Calculated properties

Within r2SCAN, tetragonal Sr2Ag3Al4Sn (No. 115) is found to have an imaginary part of the interband dielectric function at 0.5 eV of 82, an imaginary part of the interband dielectric function at 0.75 eV of 54, an imaginary part of the interband dielectric function at 1 eV of 20, an imaginary part of the interband dielectric function at 1.25 eV of 12, an imaginary part of the interband dielectric function at 1.5 eV of 12 and an imaginary part of the interband dielectric function at 2 eV of 22. tetragonal Ba2Pd4ZnAs3 (No. 115) was studied in r2SCAN, where its imaginary part of the interband dielectric function at 3 eV equals 6.6 and its imaginary part of the interband dielectric function at 5 eV equals 6.3. Within r2SCAN, PdCuZn2 (Pmmn) is found to have an imaginary part of the interband dielectric function at 3 eV of 7.0 and an imaginary part of the interband dielectric function at 5 eV of 6.6. Ni2PdCu (P4/mmm) was studied in r2SCAN, where its imaginary part of the interband dielectric function at 0.5 eV equals 68, its imaginary part of the interband dielectric function at 0.75 eV equals 50, its imaginary part of the interband dielectric function at 1 eV equals 33, its imaginary part of the interband dielectric function at 1.25 eV equals 27, its imaginary part of the interband dielectric function at 1.5 eV equals 23 and its imaginary part of the interband dielectric function at 2 eV equals 17.